Calculated properties

compound	symmetry	case	theory	result
Sr₈Ni₃N₈	C2/m, monoclinic	-	r2SCAN meta-GGA	electron effective mass along b 2.2 mₑ; electron effective mass at 13° from [10−1] 31 mₑ; electron effective mass in a direction tilted 33 degrees from the perpendicular to the ab plane 42 mₑ
Cs₂RbTlO₃	C2/m, monoclinic	-	r²SCAN+rVV10 shifted to the HSE06 gap	refractive index at 37° from [001] at a wavelength of 589 nm 1.90; refractive index at 589 nm in a direction 48° from the a axis 2.02; index of refraction for b-polarized light (589 nm) 2.03
Ce2SF4	R-3m	-	r²SCAN+U	absolute difference between majority- and minority-spin VBM energies 1.23 eV; spin splitting between the conduction band edges 0.73 eV
Rb2LiTaSe4	Fddd	-	r²SCAN+rVV10	theoretical band-gap energy 2.5 eV
Ca2Ru3CuGe4	P-4m2	-	r2SCAN meta-GGA	absolute value of eQV_zz/h at the copper nucleus 10.1 MHz; highest nuclear quadrupole resonance frequency of copper 5.05 MHz
Sr₂PdGa₃	Pmm2, orthorhombic	-	r2SCAN meta-GGA	ε2 at 0.5 eV excluding the intraband (Drude) term 51; ε2 at 0.75 eV excluding the intraband (Drude) term 39; ε2 at 1 eV excluding the intraband (Drude) term 27; ε2 at 1.25 eV excluding the intraband (Drude) term 25; ε2 at 1.5 eV excluding the intraband (Drude) term 11; ε2 at 2 eV excluding the intraband (Drude) term 13
CaZnBi2	I4/mmm	-	r²SCAN+rVV10	Zn–Bi nearest-neighbor distance 2.86 Å; nearest-neighbour Bi–Bi distance 3.16 Å; Ca–Bi nearest-neighbor distance 3.33 Å
TiMoS₂Te₂	P3m1, trigonal	under +3% shear between [11-20] and [0001]	r²SCAN+D3(BJ)	lowest optical-branch frequency at the BZ center (negative for an imaginary mode) 22.30 cm^-1